crystal, space group, system, theory, remark, result
MgSnBr6, R-3, -3% biaxial strain in the (0001) plane, DFT (r2SCAN), -, lowest zone-centre optic mode frequency (negative when imaginary) 55.66 cm⁻¹; average electronic part of the relative permittivity 4.570; directionally averaged long-wavelength refractive index 2.138
tetragonal Cu2IrHg, #123, -, DFT (r2SCAN), -, lowest zone-centre optic mode frequency (negative when imaginary) 92.93 cm⁻¹
tetragonal Mo2IrNiCu2Al2, #115, -, PET-OMat-S (machine-learned potential), doubtful: it relaxed to a cell whose proportions differ from the given one's by over 8%, lowest zone-centre optic mode frequency (negative when imaginary) 75.22 cm⁻¹
trigonal Ca3Cu2Zn2P4, #164, -, PET-OMat-S (machine-learned potential), -, lowest zone-centre optic mode frequency (negative when imaginary) 60.92 cm⁻¹
cubic SrSc2O4, #227, -, DFT (r2SCAN), -, "lowest zone-centre optic mode frequency (negative when imaginary) 151.3 cm⁻¹; Tr(κ_L)/3 at 300 K 7.694 W m⁻¹ K⁻¹; κ_l,avg (300 K, no isotope scattering) 7.707 W m⁻¹ K⁻¹"
tetragonal ZrAgCu, #107, -, SevenNet-l3i5 (machine-learned potential), -, lowest zone-centre optic mode frequency (negative when imaginary) 138.4 cm⁻¹
monoclinic ordered MoSi0.5Ge1.5, #5, -, MACE-MPA-0 (machine-learned potential), -, lowest zone-centre optic mode frequency (negative when imaginary) 83.06 cm⁻¹
cubic ordered Ga0.75Al0.25Sb, #215, at a pressure of 2 GPa, DFT (r2SCAN), doubtful: the differences between the cells may be largely numerical noise or rounding, lowest zone-centre optic mode frequency (negative when imaginary) 36.49 cm⁻¹
rhombohedral HfSn2Se6, #148, uniaxial strain ε = +2.4% along [11-20], rVV10, -, lowest zone-centre optic mode frequency (negative when imaginary) 21.14 cm⁻¹
tetragonal MgNaAgSnS4, #82, -, DFT (r2SCAN), -, lowest zone-centre optic mode frequency (negative when imaginary) 50.28 cm⁻¹; average electronic part of the relative permittivity 4.771; directionally averaged long-wavelength refractive index 2.184
rhombohedral NaLaSn2O6, #146, in the NaLaTi2O6 lattice, SevenNet-l3i5 (machine-learned potential), -, lowest zone-centre optic mode frequency (negative when imaginary) -28.62 cm⁻¹
BaMoO4, Cmcm, -, DFT (r2SCAN), -, lowest zone-centre optic mode frequency (negative when imaginary) 22.17 cm⁻¹